First-principles data

P4/mmm CoPt(001) on P-1 HfZrO4(001) [baddeleyite (001)] was studied in r2SCAN+rVV10 with HSE06 band edges (remark: this method failed a lab check: a barrier's change between two metals on one substrate), where its barrier height ΦBn equals 1.32 eV and its barrier height ΦBp equals 4.05 eV.